Computed values

Task: estimate the DFT-r2SCAN result for tetragonal Al<sub>3</sub>Pd<sub>4</sub>ScLa<sub>2</sub> (P-4m2, #115).
Answer: theoretical VBM–CBM gap 0.00 eV

Q: What does EV93 give for Cu<sub>Zn</sub> (next to 4 S) in rhombohedral Zn<sub>2</sub>Mg<sub>2</sub>S<sub>3</sub>Se (R3m, #160) (1 out of 8)?
A: The theoretical largest gap near E<sub>F</sub> is 2.494 eV and the theoretical occupied-unoccupied gap is 0.000 eV.